| formula | space group | system | method | remark | result |
|---|---|---|---|---|---|
| TcNbS₄ | Pmma | - | HSE06+D3 | - | calculated band gap Eg 0.73 eV |
| CdSrLi₂Cl₆ | C2/c | - | r2SCAN+rVV10 | - | electron effective mass me* at 2° to [10−1] 0.54 mₑ; electron effective mass along b 0.72 mₑ; electron effective mass at 25° from c* 0.74 mₑ |
| γ-Nb₄N₃ | I4/mmm | - | r²SCAN | - | volume per atom 11.9 Å^3/atom |
| AlGaSc₆ | P4/mmm | - | r²SCAN | - | shortest Sc–Ga distance 3.11 Å; Sc–Sc nearest-neighbor distance 3.11 Å; shortest Sc–Al distance 3.12 Å |
| La2MgMnO6 | R-3 | - | r2SCAN+U | - | density-of-states mass of conduction electrons 2.1 mₑ; CB effective density of states at 300 K 7.5e+19 cm^-3; ΔE to next CB (same spin) 0.24 eV; hole eff. mass 3.2 mₑ; hole density-of-states effective mass 3.1 mₑ; effective DOS Nv (T = 300 K) 1.4e+20 cm^-3 |
| Mg₀.₉Zn₀.₁WO₄ | P2/c | random substitutional alloy | HSE | - | calculated energy gap including spin-orbit interaction 4.80 eV; calculated Eg^dir 4.89 eV; calculated band-gap bowing 0.20 eV |
| CaSeO3 | P21/c | holes | r2SCAN with spin–orbit coupling | - | maximum power factor divided by relaxation time at 300 K 18 ×10¹⁰ W/(m K² s); maximum power factor divided by relaxation time at 600 K 26 ×10¹⁰ W/(m K² s); maximum power factor divided by relaxation time at 900 K 27 ×10¹⁰ W/(m K² s) |
| CaZn4O5 | I4/mmm | - | DD-RSH-CAM | - | calculated Eg (direct) 4.514 eV |
| Au₁₂CrMg₃ | P4/mmm | - | r²SCAN | - | chromium 3d density of states at the Fermi energy per eV per chromium atom 0.37; gold 5d density of states at the Fermi energy per eV per gold atom 0.093 |
| Mn₇Ca₆NaTe₁₄ | P-3 | - | r²SCAN | the magnetic order is undecided | largest site-resolved magnetic moment 4.49 Bohr magnetons; saturation magnetisation μ_0M_s 0.50 T; spin polarization ratio at the Fermi energy (absolute value) 100 %; E(lowest non-FM order) − E(FM) -1 meV per magnetic atom |
| a-Si₀.₈₁Na₀.₁₉O₁.₇₂ | - | - | r²SCAN | a learned potential made the glass | static relative permittivity 4.76 |
| tetragonal BaHfN₂(001) with a cubic Co₂FeAl(100) overlayer | - | - | r2SCAN+rVV10 with HSE06 band edges | this method failed a lab check: a barrier's change between two metals on one substrate | n-type Schottky barrier height 0.34 eV; p-type Schottky barrier height 1.80 eV |